First-principles data

monoclinic GaIn₂Ag₃O₆ (C2/m)
functional: hybrid DFT (HSE06)
volume of the unit cell: 331.6 Å³
number of formula units Z: 2

monoclinic Al₃Sc₄YN₈ (Pm)
functional: DFT-PBEsol
volume of the unit cell (Z = 1): 169.4 Å³